Computed values

formula, space group, theory, formation energy [eV per atom], lab value
scheelite-type BaMoO4, I41/a, rev-vdW-DF2, -2.71, formation enthalpy = -368.5 kcal/mol (298 K)
zinc metasilicate (ZnSiO3), No. 161, mBEEF, -2.21, "ZnSiO3 (phase not stated): formation enthalpy = -294.6 kcal/mol, or -2.555 eV/atom (298 K)"
MgIrO4, No. 14, r2SCAN meta-GGA, -1.46, -
OsGe2, C2/m, r2SCAN meta-GGA, -0.06, -